Computed values

An O vacancy (V_O) in a-InGaZnO4 (average over sites) was studied in DFT-HSE06 (remark: this method failed its lab check; a learned potential made the glass; only 2 of 12 sites gave a value), where its ε(−2/0) − Ev equals 3.54 eV and its Ec − ε(−2/0) equals -0.80 eV. CdGeIn2N4 in I-42m, #121 was studied in DFT-r2SCAN, where its one-dimensional r.m.s. amplitude of vibration of cadmium atoms at 298 K equals 0.083 angstrom, its one-dimensional r.m.s. amplitude of vibration of indium atoms at 298 K equals 0.071 angstrom, its one-dimensional r.m.s. amplitude of vibration of germanium atoms at 298 K equals 0.062 angstrom and its one-dimensional r.m.s. amplitude of vibration of nitrogen atoms at 298 K equals 0.075 angstrom. The nitrogen 1s core state in N4Ti3Zr in Pm-3m, #221 (reference: TiN, in space group 225) was studied in DFT-r2SCAN, where its EB referred to the Fermi level equals 397.11 eV, its core-level binding energy shift equals -0.06 eV, its initial-state BE shift equals -0.04 eV and its final-state relaxation component of ΔBE equals -0.02 eV. Within r²SCAN+rVV10, C12H12Cl4N2Pt in P-1, #2 is found to have an E_coh (SOC) of 4.74 eV per atom.